Simulation summary

Within HSE06+SOC, electrons in YNbRh2Sb2 (space group Pmn21, #31) is found to have a Seebeck coefficient at 900 K (doping 1e+18 per cm³) of -633 μV/K, a Seebeck coefficient at 900 K (doping 1e+19 per cm³) of -498 μV/K, a Seebeck coefficient at 900 K (doping 1e+20 per cm³) of -307 μV/K and a Seebeck coefficient at 900 K (doping 1e+21 per cm³) of -148 μV/K.
Within r²SCAN, Sr2PtIn2 (space group C2/m) is found to have an elastic constant (C11) of 56.6 GPa, an elastic constant (C12) of 34.2 GPa, an elastic constant (C13) of 26.7 GPa, an elastic constant (C22) of 56.5 GPa, an elastic constant (C23) of 41.8 GPa and an elastic constant (C33) of 77.1 GPa.
CoP2O6 (space group C2/c, #15) (T = 300 K) was studied in r2SCAN+U, where its lattice thermal conductivity (a) equals 3.7 W/(m K), its lattice thermal conductivity (b) equals 3.5 W/(m K) and its lattice thermal conductivity (c) equals 9.0 W/(m K).
MnRh3Al2 (space group P-3m1, #164) was studied in r²SCAN (remark: metallic, and in good metals electrons carry most of the heat), where its bulk over shear modulus equals 1.83, its longitudinal sound speed equals 6.38 km/s, its transverse sound speed equals 3.59 km/s, its mean sound speed equals 3.99 km/s, its Debye temperature equals 500 K and its minimum lattice thermal conductivity equals 1.3 W/(m K).